Calculated properties

With r2SCAN, we obtain for Mn₄Co₅Ga (P4/mmm) a g(EF) of 0.63 per eV per atom.
With r2SCAN, we obtain for Y₂Au₃Al₆ (P6̄2m) an unscreened Drude plasma frequency ħω_p of 3.91 eV, a lowest principal unscreened plasma frequency of 3.39 eV, a ħω of the lowest plasmon of 14.52 eV, a solar absorptance of an opaque sample of 43 %, a visible light transmittance of a 10 nm film of 25 % and a hyperbolic bandwidth of 0.00 eV.
Calculations on the Hg self-interstitial in HgBeTe₂ (I4̄2d) (in the growth that favours it most) with r2SCAN+rVV10 with HSE06 band edges (remark: further charges may be stable) yield a formation energy in the +2 charge state with the Fermi level at the valence band maximum of 0.81 eV, a formation energy in the +1 charge state with the Fermi level at the valence band maximum of 1.84 eV and a formation energy in the 0 charge state with the Fermi level at the valence band maximum of 2.80 eV.
Calculations on Na on a Ga₂AsSb(001) substrate with r2SCAN with HSE06 band edges (remark: this method failed a lab check: a barrier's change between two contacts on one III–V crystal; this method failed a lab check: a barrier's change between two nitrides or other such compounds on Si or Ge) yield an n-SBH of 0.01 eV and a p-SBH of 0.40 eV.
With r2SCAN, we obtain for Cu₂SeS (P4̄m2) an unscreened Drude plasma frequency ħω_p of 5.23 eV, a lowest principal unscreened plasma frequency of 4.71 eV, a ħω of the lowest plasmon of 2.48 eV, a photon-energy span of the clear window above the plasmon of 0.05 eV, a Q_LSP (−ε′/ε″) at 633 nm of 5.2 and a solar absorptance of an opaque sample of 26 %.
Calculations on Ni4Au (C2/m) with HSE06 (remark: doubtful: the cell isn't fully relaxed) yield a magnetic moment of 0.74 μB per atom.
Calculations on LaMg₈Pd₄ (I4/mmm) with r2SCAN yield a N_5d(EF) of La in states/(eV·La atom) of 1.94, a N_4f(EF) of La in states/(eV·La atom) of 0.073 and a N_4d(EF) of Pd in states/(eV·Pd atom) of 0.16.
With r2SCAN, we obtain for CdGa₄ON₄ (P3m1) a calculated minimum vertical gap between the valence and conduction bands of 1.17 eV.